Computed values

Q: What does r²SCAN+U give for LuCo8O4(PO4)3F4 (P1)?
A: The volume of the unit cell (Z = 1) is 369.3 Å³ and the volume per atom is 11.54 Å³.

Q: What does r2SCAN give for Ta2Nb3P5 (C2/m)?
A: The volume of the unit cell is 325.8 Å³ and the number of formula units Z is 2.

Task: estimate the LDA result for Ge2SbScTe5 (P3m1).
Answer: volume of the unit cell 244.6 Å³, number of atoms in the cell 9 and volume per atom 27.17 Å³

Task: estimate the rVV10 result for Mo5S7SeTe2 (Cm).
Answer: volume of the unit cell 614.8 Å³ and number of formula units Z 2

Task: estimate the r2SCAN result for TaCo2B4 (Immm).
Answer: volume of the unit cell (14 atoms) 116.9 Å³ and volume per atom 8.350 Å³

Task: estimate the PBEsol result for Li4CdN2 (R-3m).
Answer: volume of the unit cell (hexagonal axes, 21 atoms) 228.5 Å³

Q: What does HSE06 give for LaY2In3O9 (Pnma)?
A: The volume of the unit cell (Z = 4) is 793.8 Å³.

Task: estimate the PET-MAD-S 1.6 (machine-learned potential) result for Ta2NbMo2C5 (I4/mmm).
Answer: volume of the unit cell (Z = 2) 217.1 Å³ and volume per atom 10.86 Å³

Task: estimate the PET-OMat-S (machine-learned potential) result for CeYCo6B4 (P6/mmm).
Answer: volume of the unit cell 131.4 Å³ and number of formula units Z 1

Q: What does HISS give for Hf3FeCo2Pt6 (C2/m) (remark: doubtful)?
A: The volume of the unit cell is 373.0 Å³ and the number of atoms in the cell is 24.

Q: What does r2SCAN give for Ti3ZnO (Cmcm)?
A: The volume of the unit cell is 267.8 Å³, the number of formula units Z is 4 and the volume per atom is 13.39 Å³.

Q: What does r2SCAN give for Na2B29 (Imm2)?
A: The volume of the unit cell is 498.5 Å³ and the number of atoms in the cell is 62.

Q: What does PBE give for KAuCd4As2 (R-3m)?
A: The volume of the unit cell (hexagonal axes, 24 atoms) is 654.5 Å³ and the volume per atom is 27.27 Å³.

Q: What does rev-vdW-DF2 give for HfTaSe2Te2 (P2/m)?
A: The volume of the unit cell is 159.0 Å³ and the number of formula units Z is 1.

Task: estimate the PBEsol result for HgZnSTe (R3m).
Answer: volume of the unit cell (hexagonal axes) 318.2 Å³ and number of formula units Z 3

Q: What does MACE-MPA-0 (machine-learned potential) give for Fe2NiPdB4 (Pm)?
A: The volume of the unit cell (8 atoms) is 68.05 Å³.

Task: estimate the r²SCAN+rVV10 result for antimony oxychloride (C2/m).
Answer: volume of the unit cell (Z = 4) 289.6 Å³ and volume per atom 24.13 Å³

Q: What does PBEsol give for Ca2FeO3 (P-3m1)?
A: The volume of the unit cell is 71.64 Å³, the number of formula units Z is 1 and the volume per atom is 11.94 Å³.

Q: What does LDA+SOC give for thorium nitride iodide (P4/nmm)?
A: The volume of the unit cell is 147.5 Å³, the number of atoms in the cell is 6 and the volume per atom is 24.58 Å³.

Q: What does SevenNet-l3i5 (machine-learned potential) give for SnGe (Pmma)?
A: The volume of the unit cell is 117.0 Å³, the number of atoms in the cell is 4 and the volume per atom is 29.24 Å³.

Task: estimate the r²SCAN+D3(BJ) result for cadmium silicon phosphide (I-42d).
Answer: volume of the unit cell 334.8 Å³ and number of formula units Z 4

Task: estimate the PBEsol result for Mo6RhNi (Pm-3).
Answer: volume of the unit cell (Z = 1) 116.3 Å³

Q: What does LDA give for Na4Mo3S8 (R3m)?
A: The volume of the unit cell (hexagonal axes) is 783.0 Å³ and the number of atoms in the cell is 45.

Q: What does r²SCAN+rVV10 give for antiperovskite Sr3SnO (Pm-3m)?
A: The volume of the unit cell is 134.6 Å³ and the number of atoms in the cell is 5.